Task: estimate the r²SCAN+rVV10 result for MoO6Te (R-3).
Answer: density 5.64 g/cm³, energy above competing phases 53 meV/atom and cohesive energy 4.70 eV/atom

Measurements on B2Lu (P6/mmm) find a density of 9.76 g/cm³ (AlB2 type, calculated from lattice constants) and a = 3.246, c = 3.704 Å (hexagonal).
Task: estimate the PBEsol result for AlB2-type B2Lu (P6/mmm).
Answer: density 9.971 g/cm³, mean distance to the nearest neighbour 2.106 Å, lattice constant a 3.216 Å, lattice constant c 3.655 Å and mean distance from the Lu site to its 12 nearest neighbours 2.605 Å

Q: What does r2SCAN give for Ge5Lu2Rh3 (C2/c)?
A: The density is 9.80 g/cm³, the cohesive energy is 5.18 eV/atom and the states at Fermi level is 0.44 per eV per atom.

Task: estimate the r2SCAN result for FeO6W2 (P4_2/mnm).
Answer: density 8.76 g/cm³, energy above competing phases 42 meV/atom and cohesive energy 6.22 eV/atom

Experimentally, KMgCl3 (phase not stated) has a density of 2.2 g/cm³.
Q: What does r2SCAN give for KMgCl3 (P4/mbm)?
A: The density is 2.33 g/cm³, the energy above competing phases is 13 meV/atom and the cohesive energy is 3.50 eV/atom.

Q: What does PBE give for Cu3Be7B2 (R3m)?
A: The density is 4.61 g/cm³, the energy above competing phases is 129 meV/atom, the cohesive energy is 4.08 eV/atom and the states at Fermi level is 0.22 per eV per atom.

Q: What does BEEF-vdW give for NaO2Sc (P6_3/mmc)?
A: The density is 3.41 g/cm³.

Measurements on OZn (P63mc) find a density of 5.61 g/cm³ (bulk) and a cohesive energy of 3.78 eV per atom (heats of formation).
Q: What does r2SCAN give for sodalite-type OZn?
A: The density is 4.67 g/cm³, the energy above competing phases is 102 meV/atom and the cohesive energy is 3.69 eV/atom.

Task: estimate the r2SCAN result for LiPb2Pt2Y2 (P-4m2).
Answer: density 10.62 g/cm³, energy above competing phases -10 meV/atom, cohesive energy 4.75 eV/atom and states at Fermi level 0.50 per eV per atom

Task: estimate the r²SCAN+rVV10 result for VIrSi (F-43m).
Answer: density 9.72 g/cm³ and cohesive energy 6.49 eV/atom

Experiment gives USiSe (tetragonal, P4/nmm) a density of 8.98 g/cm³ (X-ray density).
Task: estimate the PBE result for USiSe (I4/mmm).
Answer: density 9.18 g/cm³, energy above competing phases 47 meV/atom, cohesive energy 5.26 eV/atom and states at Fermi level 0.76 per eV per atom

Experiment gives CdP2 (tetragonal) a density of 4.19 g/cm³.
Q: What does r²SCAN+rVV10 give for CdP2 (I4_122)?
A: The density is 4.38 g/cm³, the energy above competing phases is 10 meV/atom and the cohesive energy is 2.97 eV/atom.

Q: What does r2SCAN give for Ag2HgZn (P4/mmm)?
A: The density is 11.43 g/cm³, the cohesive energy is 1.90 eV/atom and the states at Fermi level is 0.25 per eV per atom.

Q: What does r2SCAN give for KPd2Ge2 (I4/mmm)?
A: The density is 6.42 g/cm³, the energy above competing phases is 49 meV/atom, the cohesive energy is 3.74 eV/atom and the states at Fermi level is 0.43 per eV per atom.

Q: What does r²SCAN+U give for K2NiF5 (P212121)?
A: The density is 3.38 g/cm³ and the energy above competing phases is 11 meV/atom.

Q: What does PBE give for In9La2Mg (P-3m1)?
A: The density is 6.837 g/cm³, the mean distance to the nearest neighbour is 3.310 Å, the lattice constant a is 6.693 Å, the lattice constant c is 8.361 Å, the mean distance from La to its 12 nearest neighbours is 3.393 Å and the mean distance from Mg to its 12 nearest neighbours is 3.324 Å.

Task: estimate the r²SCAN+U result for weberite-type CrF7Na2Ni.
Answer: density 3.55 g/cm³ and energy above competing phases 2 meV/atom

Task: estimate the r2SCAN result for AlNbPt (Pnma).
Answer: density 10.97 g/cm³, cohesive energy 5.99 eV/atom and states at Fermi level 0.28 per eV per atom

Q: What does r2SCAN give for Ni6Sn2Y (P6mm)?
A: The density is 8.43 g/cm³, the energy above competing phases is 46 meV/atom, the cohesive energy is 4.55 eV/atom and the states at Fermi level is 0.80 per eV per atom.

Q: What does PBE give for BrF4K (I4/mcm)?
A: The density is 2.83 g/cm³, the energy above competing phases is -105 meV/atom and the cohesive energy is 2.82 eV/atom.

Q: What does r²SCAN+rVV10 give for Br2Lu2N (P-3m1)?
A: The density is 8.42 g/cm³, the energy above competing phases is 15 meV/atom, the cohesive energy is 5.33 eV/atom and the states at Fermi level is 0.26 per eV per atom.

Q: What does r²SCAN+U give for Ga2MnNaO5 (P-1)?
A: The density is 4.34 g/cm³ and the energy above competing phases is 35 meV/atom.

Task: estimate the r²SCAN+rVV10 result for BBr4Na (I4_1/a).
Answer: density 3.50 g/cm³, energy above competing phases 72 meV/atom and cohesive energy 3.12 eV/atom

Q: What does r2SCAN give for LiSi2BN4 (Pc)?
A: The density is 3.23 g/cm³ and the cohesive energy is 5.69 eV/atom.

Q: What does r2SCAN give for AlCuTi (Cmcm)?
A: The density is 5.30 g/cm³, the energy above competing phases is -28 meV/atom, the cohesive energy is 4.46 eV/atom and the states at Fermi level is 0.45 per eV per atom.

Task: estimate the r2SCAN result for Li2NbO6Os (Pnn2).
Answer: density 6.03 g/cm³, energy above competing phases 51 meV/atom and cohesive energy 5.58 eV/atom

Q: What does r2SCAN give for La2RhSn4 (P-1)?
A: The density is 7.53 g/cm³, the cohesive energy is 4.55 eV/atom and the states at Fermi level is 0.48 per eV per atom.

Task: estimate the r²SCAN+rVV10 result for Po2Ru (Pa-3).
Answer: density 11.67 g/cm³, energy above competing phases -41 meV/atom and cohesive energy 3.92 eV/atom

Q: What does r2SCAN give for N2Th (I4/mmm)?
A: The density is 10.91 g/cm³, the energy above competing phases is 191 meV/atom, the cohesive energy is 6.42 eV/atom and the states at Fermi level is 0.29 per eV per atom.

Q: What does r2SCAN give for RhSbTa (Pnma)?
A: The density is 12.85 g/cm³, the cohesive energy is 5.53 eV/atom and the states at Fermi level is 0.30 per eV per atom.

In experiments on Bi2Ge2Te5 (P-3m1), the density is 7.28 g/cm³ (trigonal, 87 K, from X-ray cell).
Task: estimate the r²SCAN+D4 result for hexagonal Bi2Ge2Te5 (P-3m1).
Answer: density 6.98 g/cm³ and states at Fermi level 0.06 per eV per atom

Task: estimate the r2SCAN result for Ba2GeRh (P-6m2).
Answer: density 5.87 g/cm³, cohesive energy 3.89 eV/atom and states at Fermi level 0.68 per eV per atom